1. ZnAl2Se3S (P1, #1), electrons as charge carriers: HSE06 with spin–orbit coupling 600 K Seebeck coefficient when doped to 1e+18 carriers per cubic centimeter -412 μV K⁻¹, 600 K Seebeck coefficient when doped to 1e+19 carriers per cubic centimeter -224 μV K⁻¹, 600 K Seebeck coefficient when doped to 1e+20 carriers per cubic centimeter -106 μV K⁻¹